Simulation summary

Q: What does r2SCAN give for LiSr2C3H in P4/mbm?
A: The volume of the unit cell (Z = 2) is 204.3 Å³.

Task: estimate the LDA result for Mg3BeP2N6 in P1.
Answer: volume of the unit cell (12 atoms) 118.0 Å³

Q: What does PBEsol give for Nb3Pb in Pm-3m?
A: The volume of the unit cell (4 atoms) is 74.32 Å³.

Q: What does PET-OMat-S+D3(BJ) (machine-learned potential) give for δ-gallium selenide?
A: The volume of the unit cell is 392.6 Å³, the number of atoms in the cell is 16 and the volume per atom is 24.54 Å³.

Q: What does r2SCAN give for HfCoRhGa in F-43m?
A: The volume of the unit cell is 233.8 Å³ and the number of atoms in the cell is 16.

Q: What does PET-MAD-S 1.6 (machine-learned potential) give for Ga7Sb5As2 in R3m?
A: The volume of the unit cell (hexagonal axes, Z = 3) is 1140 Å³.

Task: estimate the PBEsol result for InGaAl4P6 in P1.
Answer: volume of the unit cell (Z = 1) 253.6 Å³ and volume per atom 21.14 Å³

Q: What does HSE06 give for Hf4MnRh3 in P4/mmm?
A: The volume of the unit cell is 134.7 Å³, the number of atoms in the cell is 8 and the volume per atom is 16.84 Å³.